| Formula | Symmetry | Method | k_film(193 nm) | Film RI at 193 nm |
|---|---|---|---|---|
| Ba3P2S8 | P-3m1 | r2SCAN with the gap of HSE06, with independent particles | 1.15 | 2.76 |
| V2NaO4 | Pmmn | r2SCAN+U with the gap of HSE06, with independent particles | 0.60 | 2.21 |
| Cu5Na2Si4O14 | P-1 | r2SCAN+U with the gap of HSE06, with independent particles | 0.31 | 1.79 |